* V2Cr3 intermetallic (I4/mmm), +0.5% (110) biaxial strain: DFT-PBEsol electronic density of states near the Fermi level (within about 0.2 eV) 0.643 states/eV per atom, total energy per atom referenced to zero strain 0.685 meV atom⁻¹, average of the two in-plane principal stresses (tension taken as positive) 1.765 GPa
* Ti2PS (R3m): DFT-r2SCAN imaginary part of the interband dielectric function at 0.5 eV 67, imaginary part of the interband dielectric function at 0.75 eV 43, imaginary part of the interband dielectric function at 1 eV 26, imaginary part of the interband dielectric function at 1.25 eV 23, imaginary part of the interband dielectric function at 1.5 eV 22, imaginary part of the interband dielectric function at 2 eV 13